Calculated properties

[HSE06 + spin-orbit coupling] In3AlSb4 (indium aluminum antimonide) [P-43m], conduction electrons: peak thermoelectric power factor per relaxation time at 300 K for a thermopower magnitude of 100 μV/K or more = 0.76 ×10¹⁰ W/(m K² s)
[r²SCAN + spin-orbit coupling] wurtzite beryllium telluride, conduction electrons: peak thermoelectric power factor per relaxation time at 300 K for a thermopower magnitude of 100 μV/K or more = 43 ×10¹⁰ W/(m K² s)
[HSE06 + spin-orbit coupling] gallium vanadate (GaVO4) [C2/m], conduction electrons: maximum power factor per unit relaxation time (PF/τ) at 300 K = 48 ×10¹⁰ W/(m K² s), maximum power factor per unit relaxation time (PF/τ) at 600 K = 57 ×10¹⁰ W/(m K² s), maximum power factor per unit relaxation time (PF/τ) at 900 K = 54 ×10¹⁰ W/(m K² s)
[r²SCAN + spin-orbit coupling] layered double perovskite CdCs4Sb2Cl12, conduction electrons: maximum power factor per unit relaxation time (PF/τ) at 300 K = 8.3 ×10¹⁰ W/(m K² s), maximum power factor per unit relaxation time (PF/τ) at 600 K = 15 ×10¹⁰ W/(m K² s), maximum power factor per unit relaxation time (PF/τ) at 900 K = 16 ×10¹⁰ W/(m K² s)